{"compound": "WRbOBr4", "space_group": "C2/m", "method": "r²SCAN+U+rVV10 shifted to the HSE06 gap", "refractive index in the long-wavelength limit": 2.32, "ε∞": 5.36, "refractive index at 589 nm": 2.61, "optical birefringence (λ → ∞)": 0.089, "birefringence at 589 nm": 1.024, "E_onset (direct absorption, α = 1/μm) [eV]": 1.54}
{"compound": "MoLiK2Cl6", "space_group": "R-3m", "method": "r²SCAN+U+rVV10 shifted to the HSE06 gap", "refractive index in the long-wavelength limit": 1.81, "ε∞": 3.27, "refractive index at 589 nm": 1.85, "optical birefringence (λ → ∞)": 0.008, "birefringence at 589 nm": 0.009, "Abbe number Vd": 26}
{"compound": "V2TaMnO8", "space_group": "Cmmm", "method": "r²SCAN+U shifted to the HSE06 gap", "refractive index in the long-wavelength limit": 2.64, "ε∞": 6.99, "refractive index at 589 nm": 3.05, "optical birefringence (λ → ∞)": 0.249, "birefringence at 589 nm": 0.501, "E_onset (direct absorption, α = 1/μm) [eV]": 2.25}
{"compound": "PdAg3Cl7", "space_group": "Cm", "method": "r²SCAN+rVV10 shifted to the HSE06 gap", "refractive index in the long-wavelength limit": 2.64, "ε∞": 6.96, "refractive index at 589 nm": 2.44, "optical birefringence (λ → ∞)": 0.159, "birefringence at 589 nm": 0.084, "E_onset (direct absorption, α = 1/μm) [eV]": 1.26}
{"compound": "K2Cu2NpTe4", "space_group": "C2/m", "method": "r²SCAN+rVV10 shifted to the HSE06 gap", "refractive index in the long-wavelength limit": 2.99, "ε∞": 8.94, "refractive index at 589 nm": 2.36, "optical birefringence (λ → ∞)": 0.654, "birefringence at 589 nm": 1.105, "E_onset (direct absorption, α = 1/μm) [eV]": 0.77}
{"compound": "Mg2BaRb3F9", "space_group": "P-3m1", "method": "r²SCAN shifted to the HSE06 gap", "refractive index in the long-wavelength limit": 1.45, "ε∞": 2.10, "refractive index at 589 nm": 1.46, "optical birefringence (λ → ∞)": 0.010, "birefringence at 589 nm": 0.011, "Abbe number Vd": 100}
{"compound": "inverse perovskite BaLiH3", "method": "r²SCAN shifted to the HSE06 gap", "refractive index in the long-wavelength limit": 2.05, "ε∞": 4.21, "refractive index at 589 nm": 2.14, "Abbe number Vd": 17, "E_onset (direct absorption, α = 1/μm) [eV]": 3.67, "calculated absorption onset relative to the band gap [eV]": 0.41}
{"compound": "K2FeC4O4", "space_group": "Fddd", "method": "r²SCAN shifted to the HSE06 gap", "refractive index in the long-wavelength limit": 1.89, "ε∞": 3.57, "refractive index at 589 nm": 1.97, "optical birefringence (λ → ∞)": 0.199, "birefringence at 589 nm": 0.229, "Abbe number Vd": 16}
{"compound": "InCeCl4", "space_group": "C2/c", "method": "r²SCAN+U shifted to the HSE06 gap", "refractive index in the long-wavelength limit": 1.76, "ε∞": 3.09, "refractive index at 589 nm": 1.79, "optical birefringence (λ → ∞)": 0.038, "birefringence at 589 nm": 0.042, "Abbe number Vd": 34}
{"compound": "Pb2(CO3)Cl2", "space_group": "P4/mbm", "method": "r²SCAN shifted to the HSE06 gap", "refractive index in the long-wavelength limit": 2.07, "ε∞": 4.30, "refractive index at 589 nm": 2.14, "optical birefringence (λ → ∞)": 0.006, "birefringence at 589 nm": 0.001, "Abbe number Vd": 23, "measured": "refractive index = 2.12 (phosgenite, at 589 nm, anisotropic crystal), size of the birefringence = 0.028 (phosgenite, at 589 nm)"}
{"compound": "C4H6ClN3O4", "space_group": "P21/c", "method": "r²SCAN+rVV10 shifted to the HSE06 gap", "refractive index in the long-wavelength limit": 1.71, "ε∞": 2.93, "refractive index at 589 nm": 1.75, "optical birefringence (λ → ∞)": 0.121, "birefringence at 589 nm": 0.131, "Abbe number Vd": 27}
{"compound": "Bi2AgS3Cl", "space_group": "P21/m", "method": "r²SCAN shifted to the HSE06 gap", "refractive index in the long-wavelength limit": 3.16, "ε∞": 10.0, "refractive index at 589 nm": 3.79, "optical birefringence (λ → ∞)": 0.329, "birefringence at 589 nm": 0.656, "E_onset (direct absorption, α = 1/μm) [eV]": 2.02}
{"compound": "Ga2InTlF8", "space_group": "P-3m1", "method": "r²SCAN shifted to the HSE06 gap", "refractive index in the long-wavelength limit": 1.52, "ε∞": 2.32, "refractive index at 589 nm": 1.56, "optical birefringence (λ → ∞)": 0.000, "birefringence at 589 nm": 0.005, "Abbe number Vd": 23}
{"compound": "FeZn2SbO6", "space_group": "P21/m", "method": "r²SCAN+U shifted to the HSE06 gap", "refractive index in the long-wavelength limit": 2.11, "ε∞": 4.46, "refractive index at 589 nm": 2.18, "optical birefringence (λ → ∞)": 0.026, "birefringence at 589 nm": 0.036, "Abbe number Vd": 20}
{"compound": "C12H12IN3O", "space_group": "P-1", "method": "r²SCAN+rVV10 shifted to the HSE06 gap", "refractive index in the long-wavelength limit": 1.82, "ε∞": 3.29, "refractive index at 589 nm": 1.87, "optical birefringence (λ → ∞)": 0.268, "birefringence at 589 nm": 0.312, "Abbe number Vd": 21}
{"compound": "RbFrTe5", "space_group": "Cm", "method": "r²SCAN+rVV10 shifted to the HSE06 gap", "refractive index in the long-wavelength limit": 3.32, "ε∞": 11.0, "refractive index at 589 nm": 3.98, "optical birefringence (λ → ∞)": 0.610, "birefringence at 589 nm": 2.926, "E_onset (direct absorption, α = 1/μm) [eV]": 1.25}
{"compound": "Fe2Ag5F12", "space_group": "C2/m", "method": "r²SCAN+U shifted to the HSE06 gap", "refractive index in the long-wavelength limit": 1.92, "ε∞": 3.68, "optical birefringence (λ → ∞)": 0.333, "birefringence at 589 nm": 1.834, "E_onset (direct absorption, α = 1/μm) [eV]": 1.99, "calculated absorption onset relative to the band gap [eV]": 0.05}
{"compound": "Lu2Ba2O5", "space_group": "Ima2", "method": "r²SCAN shifted to the HSE06 gap", "refractive index in the long-wavelength limit": 1.90, "ε∞": 3.63, "refractive index at 589 nm": 1.94, "optical birefringence (λ → ∞)": 0.015, "birefringence at 589 nm": 0.016, "Abbe number Vd": 39}
{"compound": "ZrScLiS4", "space_group": "Imma", "method": "r²SCAN shifted to the HSE06 gap", "refractive index in the long-wavelength limit": 2.55, "ε∞": 6.48, "refractive index at 589 nm": 2.86, "optical birefringence (λ → ∞)": 0.102, "birefringence at 589 nm": 0.212, "E_onset (direct absorption, α = 1/μm) [eV]": 2.11}
{"compound": "NiSrBaF6", "space_group": "P-31c", "method": "r²SCAN+U shifted to the HSE06 gap", "refractive index in the long-wavelength limit": 1.46, "ε∞": 2.13, "refractive index at 589 nm": 1.47, "optical birefringence (λ → ∞)": 0.012, "birefringence at 589 nm": 0.013, "Abbe number Vd": 82}
{"compound": "tetragonal spinel NbZnLiO4", "method": "r²SCAN shifted to the HSE06 gap", "refractive index in the long-wavelength limit": 2.04, "ε∞": 4.15, "refractive index at 589 nm": 2.08, "optical birefringence (λ → ∞)": 0.005, "birefringence at 589 nm": 0.009, "Abbe number Vd": 31}
{"compound": "AmRhSr3O6", "space_group": "R-3c", "method": "r²SCAN shifted to the HSE06 gap", "refractive index in the long-wavelength limit": 2.05, "ε∞": 4.19, "refractive index at 589 nm": 2.09, "optical birefringence (λ → ∞)": 0.161, "birefringence at 589 nm": 0.186, "Abbe number Vd": 30}
{"compound": "TlPdF3", "space_group": "Pm-3m", "method": "r²SCAN shifted to the HSE06 gap", "refractive index in the long-wavelength limit": 2.08, "ε∞": 4.31, "refractive index at 589 nm": 2.20, "Abbe number Vd": 10, "E_onset (direct absorption, α = 1/μm) [eV]": 3.82, "calculated absorption onset relative to the band gap [eV]": 0.37}
{"compound": "KUS3", "space_group": "Pm-3m", "method": "r²SCAN+rVV10 shifted to the HSE06 gap", "refractive index in the long-wavelength limit": 2.80, "ε∞": 7.85, "refractive index at 589 nm": 2.82, "E_onset (direct absorption, α = 1/μm) [eV]": 1.60, "calculated absorption onset relative to the band gap [eV]": 0.00, "E_onset (direct absorption, α = 10/μm) [eV]": 1.72}